La₂PdSn₆ (No. 38); r2SCAN meta-GGA; elastic modulus c44: 38.7 GPa; elastic modulus c55: 35.3 GPa; elastic modulus c66: 47.1 GPa
La2Ru2Ga2B (C2/m); r2SCAN meta-GGA; elastic modulus c44: 32.4 GPa; elastic modulus c55: 27.6 GPa; elastic modulus c66: 41.0 GPa; elastic modulus c15: -15.1 GPa; elastic modulus c25: 1.8 GPa; elastic modulus c35: -3.2 GPa
WMoTeSeS2 (P3m1); r²SCAN+rVV10; elastic modulus c11: 200 GPa; elastic modulus c12: 52.4 GPa; elastic modulus c13: 11.1 GPa; elastic modulus c33: 50.3 GPa; elastic modulus c44: 15.8 GPa; elastic modulus c14: -0.1 GPa
CaY₂ScAs₄ (No. 10); r2SCAN meta-GGA; elastic modulus c44: 55.7 GPa; elastic modulus c55: 54.1 GPa; elastic modulus c66: 39.9 GPa; elastic modulus c15: -19.5 GPa; elastic modulus c25: 19.6 GPa; elastic modulus c35: -0.9 GPa
CoZnIn (Pmmm); r2SCAN meta-GGA; elastic modulus c44: 35.8 GPa; elastic modulus c55: 63.2 GPa; elastic modulus c66: 45.6 GPa
half-Heusler VCoSn (No. 216); r2SCAN meta-GGA; elastic modulus c11: 286 GPa; elastic modulus c12: 102 GPa; elastic modulus c44: 49.5 GPa
Ba₂Al₂Bi₃ (No. 12); r²SCAN+rVV10; elastic modulus c46: -3.8 GPa
Mg₂Au₄ZnIn (No. 166); r2SCAN meta-GGA; elastic modulus c11: 158 GPa; elastic modulus c12: 86.2 GPa; elastic modulus c13: 71.8 GPa; elastic modulus c33: 149 GPa; elastic modulus c44: 18.3 GPa; elastic modulus c14: -21.5 GPa